DFT results

compound, symmetry, case, theory, remark, result
cubic RbMgCl3, -, -, DFT-HSE06, -, softest optical mode frequency at q = 0 (negative if unstable) 67.65 1/cm
HfSeBr2, R3m, -, DFT-PBEsol, doubtful: it relaxed to a cell whose proportions differ from the given one's by over 8%, softest optical mode frequency at q = 0 (negative if unstable) 86.65 1/cm; average ε_∞ 6.436; zero-frequency electronic refractive index (directional average) 2.537
SiAsS, "P-1, No. 2", -, rVV10, -, softest optical mode frequency at q = 0 (negative if unstable) 104.3 1/cm
NaAgCaSnS4, "I-4, No. 82", -, DFT-r2SCAN, -, softest optical mode frequency at q = 0 (negative if unstable) 47.79 1/cm; average ε_∞ 4.489; zero-frequency electronic refractive index (directional average) 2.119; Δn (n_e − n_o) 0.068
barium osmium oxide (BaOsO3), "Pm-3m, No. 221", at 8 GPa, BEEF-vdW, -, softest optical mode frequency at q = 0 (negative if unstable) 128.4 1/cm
Sr-Ca-Pt-Au compound SrCaPtAu, "F-43m, No. 216", -, SG4, -, softest optical mode frequency at q = 0 (negative if unstable) 51.07 1/cm
double perovskite Ba2MgTeO6, -, -, DFT-PBEsol, -, softest optical mode frequency at q = 0 (negative if unstable) 122.7 1/cm
Ra2ZnSeO6, "Fm-3m, No. 225", on the lattice of Ra2ZnTeO6, HISS, -, softest optical mode frequency at q = 0 (negative if unstable) -90.72 1/cm
iron nitride (FeN2), "Pnnm, No. 58", on the lattice of RuN2, DFT-HSE06, doubtful, softest optical mode frequency at q = 0 (negative if unstable) -1122 1/cm
SiWO5, "Amm2, No. 38", -, PET-OMat-S (machine-learned potential), -, softest optical mode frequency at q = 0 (negative if unstable) 66.68 1/cm
Pb2MgSnSe4, P2/m, +0.75% uniaxial strain along [010], DFT-PBEsol, -, softest optical mode frequency at q = 0 (negative if unstable) 37.72 1/cm
Mg5HgSe4Te2, "P3m1, No. 156", -, DFT-PBEsol, -, softest optical mode frequency at q = 0 (negative if unstable) 18.98 1/cm